We ran r²SCAN on Gd3Au5O12 [C2/c] and found that its mass per unit volume is 10.20 g cm⁻³, its E_hull (compound itself excluded from the hull) is 14 meV atom⁻¹ and its cohesive energy per atom is 4.72 eV/atom.
We ran SCAN on tetragonal Ba3SiSe5 [I4/mcm, no. 140] and found that its mass per unit volume is 5.07 g cm⁻³. When Ba3SiSe5 (orthorhombic, Pnma) is measured, the density is 5.035 g/cm³ (calculated from X-ray cell).
When tetragonal Al2SiTe [I-42d, no. 122] is calculated with r2SCAN+rVV10, the mass per unit volume is 3.32 g cm⁻³, the E_hull (compound itself excluded from the hull) is 41 meV atom⁻¹ and the cohesive energy per atom is 3.88 eV/atom.
When rhombohedral La2ZnRhO6 [R-3, no. 148] is calculated with r²SCAN, the mass per unit volume is 7.29 g cm⁻³.
When hexagonal Dy2Co7B3 [P6/mmm, no. 191] is calculated with r²SCAN, the mass per unit volume is 9.31 g cm⁻³.
We ran r²SCAN on phenacite-type germanium nitride and found that its mass per unit volume is 5.27 g cm⁻³, its E_hull (compound itself excluded from the hull) is -155 meV atom⁻¹ and its cohesive energy per atom is 4.56 eV/atom. In experiments on Ge3N4 (hexagonal), the density is 5.25 g/cm³ (powder, 298 K).
When amorphous W70Si16P14 is calculated with r²SCAN (remark: a learned potential made the glass), the mass density ρm is 15.023 g cm⁻³, the average atomic coordination is 11.763, the avg. bond length is 2.783 angstrom and the energy of formation is 0.103 eV/atom.
When Ca3FeN3 [Cmcm] is calculated with PBEsol, the mass per unit volume is 3.526 g cm⁻³, the average nearest-neighbour interatomic distance is 2.016 angstrom, the a-axis lattice constant is 8.339 angstrom, the b-axis length is 9.941 angstrom, the lattice parameter c is 4.956 angstrom and the mean Fe-site bond distance (CN = 3) is 1.764 angstrom.